With DFT-r2SCAN, we obtain for type-I clathrate Ba$_4$Si$_{23}$ an orientationally averaged coefficient of linear thermal expansion α$_L$ at 300 K from fully quasiharmonic r²SCAN calculations of 16.0 10⁻⁶/K and a percentage of the positive CTE contribution offset by negative-Grüneisen modes at 300 K (r2SCAN) of 0.00 %. Experimentally, it has a linear thermal expansion coefficient of 12 10⁻⁶/K (type I clathrate, 298 K).